Simulation summary

r²SCAN+rVV10 with HSE06 band edges predicts that Mg(OH)2 on PdSe2 has a conduction band offset (top layer relative to the bottom layer) of 2.64 eV.

r²SCAN+rVV10 with HSE06 band edges predicts that MoSeS on PtSe2 has a conduction band offset (top layer relative to the bottom layer) of -0.226 eV.

r²SCAN+rVV10 with HSE06 band edges predicts that a ZrS2/Mo0.25W0.75S2 heterobilayer has a conduction band offset (top layer relative to the bottom layer) of -1.06 eV.

r²SCAN+rVV10 with HSE06 band edges predicts that MoSTe on WSe2 has a conduction band offset (top layer relative to the bottom layer) of 0.207 eV.

r²SCAN+rVV10 with HSE06 band edges gives an In2Se3-tet/phosphorene heterobilayer a conduction band offset (top layer relative to the bottom layer) of -0.162 eV.